Within DFT-r2SCAN, trigonal HfNb₃Zn₈ (P3m1, no. 156) is found to have a magnitude of the spin contribution to the hafnium magnetic moment in the presence of SOC of 0.35 μB.
triclinic F₆PtRb (P1̄, no. 2) was studied in DFT-r2SCAN, where its magnitude of the spin contribution to the platinum magnetic moment in the presence of SOC equals 0.20 μB and its net spin magnetic moment including spin–orbit interaction equals 0.52 μB per formula unit.
FeCoPt2 (Pmm2) was studied in DFT-r2SCAN, where its magnitude of the spin contribution to the iron magnetic moment in the presence of SOC equals 3.31 μB, its magnitude of the spin contribution to the cobalt magnetic moment in the presence of SOC equals 2.17 μB, its magnitude of the spin contribution to the platinum magnetic moment in the presence of SOC equals 0.42 μB and its net spin magnetic moment including spin–orbit interaction equals 6.02 μB per formula unit.
Within r2SCAN+rVV10, monoclinic Cs₂Hg₂NpSe₅ (P2/c, no. 13) is found to have a magnitude of the spin contribution to the neptunium magnetic moment in the presence of SOC of 2.91 μB.
rhombohedral FeTa₂V₃ (R3̄m, no. 166) was studied in DFT-r2SCAN, where its magnitude of the spin contribution to the iron magnetic moment in the presence of SOC equals 1.51 μB.
Within DFT-r2SCAN, orthorhombic MnNb₂Pt₃ (Cmmm, no. 65) is found to have a magnitude of the spin contribution to the niobium magnetic moment in the presence of SOC of 0.45 μB and a magnitude of the spin contribution to the manganese magnetic moment in the presence of SOC of 3.62 μB.
Within DFT-r2SCAN, orthorhombic FeInS₃U (Cmcm, no. 63) is found to have a magnitude of the spin contribution to the iron magnetic moment in the presence of SOC of 3.01 μB, a magnitude of the spin contribution to the uranium magnetic moment in the presence of SOC of 1.92 μB and a net spin magnetic moment including spin–orbit interaction of 1.10 μB per formula unit.
Within r2SCAN+rVV10, monoclinic Na₂PaSc₂Se₆ (C2/m, no. 12) is found to have a magnitude of the spin contribution to the protactinium magnetic moment in the presence of SOC of 0.85 μB and a net spin magnetic moment including spin–orbit interaction of 0.93 μB per formula unit.
rhombohedral Fe₉ScTa₂ (R3̄m, no. 166) was studied in DFT-r2SCAN, where its magnitude of the spin contribution to the scandium magnetic moment in the presence of SOC equals 0.42 μB, its magnitude of the spin contribution to the tantalum magnetic moment in the presence of SOC equals 0.62 μB and its net spin magnetic moment including spin–orbit interaction equals 18.39 μB per formula unit.
cubic AlFe₄Ta (F4̄3m, no. 216) was studied in DFT-r2SCAN, where its magnitude of the spin contribution to the tantalum magnetic moment in the presence of SOC equals 0.70 μB, its magnitude of the spin contribution to the iron magnetic moment in the presence of SOC equals 2.27 μB and its net spin magnetic moment including spin–orbit interaction equals 7.61 μB per formula unit.
tetragonal Ba₂O₆PuU (I4/m, no. 87) was studied in r2SCAN+U, where its magnitude of the spin contribution to the uranium magnetic moment in the presence of SOC equals 0.92 μB, its magnitude of the spin contribution to the plutonium magnetic moment in the presence of SOC equals 4.09 μB and its net spin magnetic moment including spin–orbit interaction equals 5.78 μB per formula unit.
monoclinic BaCrO₆W (C2, no. 5) was studied in r2SCAN+U, where its magnitude of the spin contribution to the chromium magnetic moment in the presence of SOC equals 1.72 μB and its net spin magnetic moment including spin–orbit interaction equals 2.00 μB per formula unit.
triclinic BaF₈Hg₂Tc (P1̄, no. 2) was studied in DFT-r2SCAN, where its magnitude of the spin contribution to the technetium magnetic moment in the presence of SOC equals 1.70 μB.
Within DFT-r2SCAN, monoclinic Fe₃NiPt₂ (C2/m, no. 12) is found to have a magnitude of the spin contribution to the iron magnetic moment in the presence of SOC of 3.14 μB, a magnitude of the spin contribution to the nickel magnetic moment in the presence of SOC of 0.85 μB, a magnitude of the spin contribution to the platinum magnetic moment in the presence of SOC of 0.36 μB and a net spin magnetic moment including spin–orbit interaction of 10.50 μB per formula unit.
Ba2YPuO6 (I4/m) was studied in r2SCAN+U, where its magnitude of the spin contribution to the plutonium magnetic moment in the presence of SOC equals 2.59 μB.
trigonal Ra₃Cm₂MoO₉ (P3̄m1, no. 164) was studied in DFT-r2SCAN, where its abs(m_s) on Cm (SOC) equals 5.98 μB.